Ag₂La₂GeSi (P3m1, No. 156) by r²SCAN => mean Bader charge on lanthanum atoms 1.58 e, mean Bader charge on silver atoms -0.60 e, mean Bader charge on germanium atoms -1.01 e, mean Bader charge on silicon atoms -0.97 e
Cr₂Mn₃Si₃O₁₂ garnet by r2SCAN+U => mean Bader charge on manganese atoms 1.59 e, mean Bader charge on chromium atoms 1.94 e, mean Bader charge on silicon atoms 3.30 e, mean Bader charge on oxygen atoms -1.55 e
NaCaBe2(BO3)2F (Cc) by r²SCAN => mean Bader charge on sodium atoms 0.90 e, mean Bader charge on calcium atoms 1.64 e, mean Bader charge on beryllium atoms 1.77 e, mean Bader charge on boron atoms 2.42 e, mean Bader charge on oxygen atoms -1.66 e, mean Bader charge on fluorine atoms -0.93 e
AlPtHf (P6̄2c, No. 190) by r²SCAN => mean Bader charge on hafnium atoms 1.77 e, mean Bader charge on platinum atoms -3.37 e, mean Bader charge on aluminum atoms 1.60 e